Calculated properties

According to DFT (PBEsol), CaCd₃O₄ (calcium cadmium oxide) (Pm-3m) has an α_V/3 (300 K) of 12.82 ppm/°C, a Grüneisen parameter at room temperature of 1.891, a heat capacity at constant pressure (300 K) of 180.00 J/(mol K) and a S_298.15 of 211.60 J/(mol K).
At the PET-OMAD-S (machine-learned potential) level, HgZnS2 (R3m) shows a lowest optical phonon frequency at Γ (imaginary shown as negative) of 39.95 cm-1, an α_V/3 (300 K) of 5.497 ppm/°C, a Grüneisen parameter at room temperature of 0.619, a heat capacity at constant pressure (300 K) of 92.56 J/(mol K) and a S_298.15 of 146.24 J/(mol K).
At the PET-OMAD-S (machine-learned potential) level, KLiS (P4/nmm) shows an α_V/3 (300 K) of 27.63 ppm/°C, a Grüneisen parameter at room temperature of 1.346, a heat capacity at constant pressure (300 K) of 70.20 J/(mol K) and a S_298.15 of 88.32 J/(mol K).
At the DFT (PBEsol) level, chalcopyrite CdGeP₂ (I-42d) shows a lowest optical phonon frequency at Γ (imaginary shown as negative) of 59.43 cm-1, an α_V/3 (300 K) of 5.028 ppm/°C, a Grüneisen parameter at room temperature of 0.664, a heat capacity at constant pressure (300 K) of 89.40 J/(mol K) and a S_298.15 of 121.72 J/(mol K). As measured, it has a linear thermal expansion coefficient of 3.2 10⁻⁶/K (300 K) and a standard entropy of 135.6 J/(mol K).
At the PET-OMAD-S (machine-learned potential) level, rock-salt RbBr shows an α_V/3 (300 K) of 43.17 ppm/°C, a Grüneisen parameter at room temperature of 1.657, a heat capacity at constant pressure (300 K) of 52.60 J/(mol K) and a S_298.15 of 108.76 J/(mol K). When it is measured, the linear thermal expansion coefficient is 37.43 10⁻⁶/K (NaCl structure, 298 K, X-ray camera), the Grüneisen parameter is 1.47 (300 K), the heat capacity is 52.8 J/(mol K) (298.15 K) and the standard entropy is 110 J/(mol K) (298 K).
At the r2SCAN, quasi-harmonic to first order, at constant pressure, with the electrons' part, if any level, Na₂₄BeTe₇F₁₂ (P-43m) shows a C_P (r²SCAN, T = 300 K) of 1065 J/(mol K).
At the PET-OMAD-S (machine-learned potential) level, W shows an α_V/3 (300 K) of 5.202 ppm/°C, a Grüneisen parameter at room temperature of 1.828, a heat capacity at constant pressure (300 K) of 24.00 J/(mol K) and a S_298.15 of 33.84 J/(mol K). In the lab, it shows a linear thermal expansion coefficient of 4.3 10⁻⁶/K (cubic, 298 K), a Grüneisen parameter of 1.62 (bcc), a heat capacity of 25.4 J/(mol K) (solid) and a standard entropy of 7.806 cal/(mol K) (298.15 K, low-temperature calorimetry).
At the PET-OMAD-S (machine-learned potential) level, CdZnS₂ (cadmium zinc sulfide) (P-4m2) shows a lowest optical phonon frequency at Γ (imaginary shown as negative) of 69.72 cm-1, an α_V/3 (300 K) of 4.982 ppm/°C, a Grüneisen parameter at room temperature of 0.578, a heat capacity at constant pressure (300 K) of 91.72 J/(mol K) and a S_298.15 of 131.56 J/(mol K).
According to DFT (PBEsol), TaNbC₂ (tantalum niobium carbide) (P-3m1) has a lowest optical phonon frequency at Γ (imaginary shown as negative) of 82.27 cm-1, an α_V/3 (300 K) of 4.910 ppm/°C, a linear thermal expansion coefficient perpendicular to the c axis at room temperature of 1.821 ppm/°C, a linear thermal expansion coefficient parallel to the c axis at room temperature of 11.09 ppm/°C, a Grüneisen parameter at room temperature of 1.569 and a heat capacity at constant pressure (300 K) of 79.12 J/(mol K).
According to a learned potential, harmonic, at constant volume, on a structure that the potential relaxed and DFT didn't, PH₄Cl (F-43m) has a harmonic vibrational heat capacity at T = 298 K using a machine-learning force field (MLFF) of 74.4 J/(mol K).
According to DFT (PBEsol), purple plague (AuAl2) (Fm-3m) has a lowest optical phonon frequency at Γ (imaginary shown as negative) of 229.6 cm-1, an α_V/3 (300 K) of 10.18 ppm/°C, a Grüneisen parameter at room temperature of 1.660, a heat capacity at constant pressure (300 K) of 70.05 J/(mol K) and a S_298.15 of 90.42 J/(mol K).
At the r2SCAN, harmonic, at constant volume level, intermetallic LiCa₂Zn (Fm-3m) shows a harmonic heat capacity C_V at 298 K (r2SCAN) of 94.8 J/(mol K).
According to DFT (PBEsol), Hf₂NbC₂N (I4mm) has a lowest optical phonon frequency at Γ (imaginary shown as negative) of 134.8 cm-1, an α_V/3 (300 K) of 5.878 ppm/°C, a Grüneisen parameter at room temperature of 1.828, a heat capacity at constant pressure (300 K) of 115.74 J/(mol K) and a S_298.15 of 121.08 J/(mol K).
At the DFT (PBEsol) level, LiHF₂ (R-3m) shows a S_298.15 of 66.20 J/(mol K). In the lab, it shows a standard entropy of 71 J/(mol K).
At the PBEsol, harmonic, at constant volume level, Rh₂BeGe (rhodium beryllium germanide) (Fm-3m) shows a constant-volume heat capacity at 298 K (PBEsol, harmonic approximation) of 90.8 J/(mol K).
According to PBEsol, harmonic, SrAu2ThO4 (C2/m) (element: Th) has a PBEsol first phonon gap edge ratio (upper/lower, 1 if gapless) of 1.23, a ZPE (PBEsol) of 47.4 meV/atom, a vibrational contribution to the entropy at T = 298 K from DFT-PBEsol of 252.0 J/(mol K), a constant-volume heat capacity at 298 K (PBEsol, harmonic approximation) of 168.8 J/(mol K), a PBEsol thorium phonon band center of 115 cm-1 and a 1D u_rms (Th, 298 K, PBEsol) of 0.138 Å.
According to r2SCAN, harmonic, GdMnOsH6 (F-43m) (element: H) has a band-edge frequency ratio f_upper/f_lower of the first phononic bandgap calculated with r2SCAN (1 if no gap exists) of 1.12, a phonon zero-point energy computed with the r2SCAN functional of 132.8 meV/atom, a lattice vibrational entropy (r2SCAN, T = 298 K) of 172.8 J/(mol K), a mean vibration frequency of hydrogen atoms with the r²SCAN meta-GGA of 1020 cm-1, a H-sublattice mean force constant at the r2SCAN level of 81 N/m and a square root of the one-axis MSD of hydrogen atoms at 0 K calculated with the r²SCAN functional of 0.1635 Å.
At the PBEsol, quasi-harmonic to first order, at constant pressure level, KSmO₂ (potassium samarium oxide) (R-3m) shows a PBEsol specific heat at constant pressure at room temperature of 89.6 J/(mol K).